Computed values

formula & space group & theory & result \\
\hline
Bi2Pd8As & P4/mmm & DFT (r2SCAN) & EFG tensor eigenvalue Vzz for Bi 3.95 ×10²¹ V/m²; (Vxx − Vyy)/Vzz at the Bi site 0.00; magnitude of CQ(Bi) 40.3 MHz; position of the highest-frequency peak in the bismuth NQR spectrum 6.71 MHz; EFG tensor eigenvalue Vzz for As 2.58 ×10²¹ V/m²; (Vxx − Vyy)/Vzz at the As site 0.00 \\
Sr2PdGe2 & C2/m & DFT (r2SCAN) & EFG tensor eigenvalue Vzz for Pd 13.3 ×10²¹ V/m²; (Vxx − Vyy)/Vzz at the Pd site 0.20; magnitude of CQ(Pd) 213 MHz; position of the highest-frequency peak in the palladium NQR spectrum 63.3 MHz \\
K2MoO9P2 & C2/c & DFT (r2SCAN) & EFG tensor eigenvalue Vzz for Mo 10.4 ×10²¹ V/m²; (Vxx − Vyy)/Vzz at the Mo site 0.61; magnitude of CQ(Mo) 5.55 MHz; position of the highest-frequency peak in the molybdenum NQR spectrum 1.56 MHz \\
CaAlSn & Pnma & DFT (r2SCAN) & EFG tensor eigenvalue Vzz for Ca 0.37 ×10²¹ V/m²; (Vxx − Vyy)/Vzz at the Ca site 0.12; magnitude of CQ(Ca) 0.361 MHz; position of the highest-frequency peak in the calcium NQR spectrum 0.077 MHz; EFG tensor eigenvalue Vzz for Al 0.90 ×10²¹ V/m²; (Vxx − Vyy)/Vzz at the Al site 0.30 \\
Rh2SrSb2 & P4/nmm & DFT (r2SCAN) & EFG tensor eigenvalue Vzz for Sr 1.01 ×10²¹ V/m²; (Vxx − Vyy)/Vzz at the Sr site 0.00; magnitude of CQ(Sr) 7.42 MHz; position of the highest-frequency peak in the strontium NQR spectrum 1.24 MHz \\
HfGaCsCl6 & P-31c & r²SCAN+rVV10 & EFG tensor eigenvalue Vzz for Cs -1.58 ×10²¹ V/m²; (Vxx − Vyy)/Vzz at the Cs site 0.00; magnitude of CQ(Cs) 0.131 MHz; position of the highest-frequency peak in the cesium NQR spectrum 0.028 MHz; EFG tensor eigenvalue Vzz for Ga 1.00 ×10²¹ V/m²; (Vxx − Vyy)/Vzz at the Ga site 0.00 \\
SnGa3Ir2Ca2 & Cm & DFT (r2SCAN) & EFG tensor eigenvalue Vzz for Sn 12.5 ×10²¹ V/m²; (Vxx − Vyy)/Vzz at the Sn site 0.07 \\
Fe2NiKCl8 & C2/m & r²SCAN+U+rVV10 & EFG tensor eigenvalue Vzz for K -1.83 ×10²¹ V/m²; (Vxx − Vyy)/Vzz at the K site 0.19; magnitude of CQ(K) 2.66 MHz; position of the highest-frequency peak in the potassium NQR spectrum 1.34 MHz; EFG tensor eigenvalue Vzz for Ni -2.00 ×10²¹ V/m²; (Vxx − Vyy)/Vzz at the Ni site 0.17 \\
NpNaK2F6 & P2_1/c & r²SCAN+U & EFG tensor eigenvalue Vzz for K -1.41 ×10²¹ V/m²; (Vxx − Vyy)/Vzz at the K site 0.39; magnitude of CQ(K) 2.06 MHz; position of the highest-frequency peak in the potassium NQR spectrum 1.06 MHz; EFG tensor eigenvalue Vzz for Na 0.158 ×10²¹ V/m²; (Vxx − Vyy)/Vzz at the Na site 0.76 \\
AlZn4Cu3La2 & P-4m2 & DFT (r2SCAN) & EFG tensor eigenvalue Vzz for La -4.11 ×10²¹ V/m²; (Vxx − Vyy)/Vzz at the La site 0.88; magnitude of CQ(La) 20.5 MHz; position of the highest-frequency peak in the lanthanum NQR spectrum 4.02 MHz; EFG tensor eigenvalue Vzz for Al -1.73 ×10²¹ V/m²; (Vxx − Vyy)/Vzz at the Al site 0.00 \\
SnRb2P2 & Ibam & r²SCAN+rVV10 & EFG tensor eigenvalue Vzz for P -8.19 ×10²¹ V/m²; (Vxx − Vyy)/Vzz at the P site 0.69 \\
AmFe2CaO6 & P2_1 & r²SCAN+U & EFG tensor eigenvalue Vzz for Ca -2.44 ×10²¹ V/m²; (Vxx − Vyy)/Vzz at the Ca site 0.84; magnitude of CQ(Ca) 2.41 MHz; position of the highest-frequency peak in the calcium NQR spectrum 0.477 MHz \\